First-principles data

When C5H5BBrF4N (space group C2/c) is calculated with r²SCAN+rVV10 shifted to the HSE06 gap, the refractive index at 589 nm (at 53° from a) is 1.44, the refractive index at 589 nm (at 33° from c) is 1.70 and the refractive index at 589 nm (along b) is 1.83.
When cadmium thiogallate (CdGa2S4) is calculated with r²SCAN, the static dielectric constant is 9. In the lab, it shows a static permittivity of 12.3 (in the basal plane, 300 K).
When Co2Fe4Ni3 (space group C2/m) (with the lattice vectors of Co2Pt4Ni3) is calculated with PBEsol, the density of states within about 0.2 eV of the Fermi level is 1.236 states/eV per atom, the spin polarisation near the Fermi level is -73.80 % and the largest spin moment on one atom is 2.807 μB.
We ran r²SCAN with spin–orbit coupling on holes in full-Heusler Fe2NbAl (space group Fm-3m) (remark: The undoped crystal's own electrons and holes change the coefficient by 10 μV/K or more up to 10¹⁸ per cm³ at 600 K and up to 10²⁰ at 900 K, and the second set's often at heavier doping and lower temperature too. Those values hang on the gap, and on giving electrons and holes the same relaxation time) and found that its highest power factor over relaxation time (with a coefficient of at least 100 microvolt per K, 300 K) is 18 ×10¹⁰ W/(m K² s).